Computed values

Calculations on Al2GeTe [I-42d] with the RPA on the rivals' mixture (on r2SCAN's orbitals) yield an energy above the mixture of competing phases (RPA) of -44 meV per atom.